Within DFT (PBEsol), Ru$_8$Cu in I4/mmm, no. 139 is found to have a unit cell volume of 237.9 Å³ and a number of formula units Z of 2. FeAg in P4/mmm, no. 123 was studied in DFT (PBE), where its unit cell volume (2 atoms) equals 30.48 Å³ and its volume per atom equals 15.24 Å³. Within r2SCAN meta-GGA, SnHgS2 in P-3m1 is found to have a unit cell volume of 106.8 Å³ and a number of atoms in the cell of 4. NdNiGe$_3$ in Cmmm, no. 65 was studied in r2SCAN meta-GGA, where its unit cell volume equals 373.6 Å³ and its number of atoms in the cell equals 20. Within RPBE, KCu$_2$BN$_2$ in I4/mmm, no. 139 is found to have a unit cell volume (Z = 2) of 156.3 Å³. Within rigid-ion Morse (force field), tetragonal barium metatitanate (remark: doubtful) is found to have a unit cell volume of 64.12 Å³ and a number of formula units Z of 1. BiNaRb2F6 in Fm-3m was studied in HSEsol, where its unit cell volume equals 718.0 Å³ and its number of formula units Z equals 4. Within DFT-LDA, ZrNbCGe in P$\bar{3}$m1, no. 164 is found to have a unit cell volume of 119.4 Å³ and a number of atoms in the cell of 8. Ag$_2$CdSe$_4$ in I4$_1$/a, no. 88 was studied in HSEsol (remark: doubtful: the cell's symmetry or starting geometry may have kept it from a lower structure), where its unit cell volume (28 atoms) equals 621.0 Å³. MgSc$_2$SnO$_6$ in P$\bar{6}$m2, no. 187 was studied in HSE06 hybrid DFT, where its unit cell volume equals 119.9 Å³ and its number of formula units Z equals 1. Within DFT (PBEsol), BaAuAs in P$\bar{6}$m2, no. 187 is found to have a unit cell volume of 79.73 Å³ and a number of formula units Z of 1. Within r2SCAN meta-GGA, A15 Ta$_3$Sb is found to have a unit cell volume (8 atoms) of 146.3 Å³.